Compound & Symmetry & Theory & Conventional cell volume [Å³] & Number of formula units Z \\
\hline
B$_{16}$Cr$_3$Ta$_4$V$_{13}$ & No. 47 & DFT-r2SCAN & 358.9 & 1 \\